Simulation summary

Crystal; Space group; Case; Functional; Result
URuSb₂; P4/nmm; (101) surface plane, terminated by Sb over RuSb; r²SCAN; work function Φ 4.37 eV
Ni₂Be₄Si; P6₃mc; -; r²SCAN; formation enthalpy -0.35 eV/atom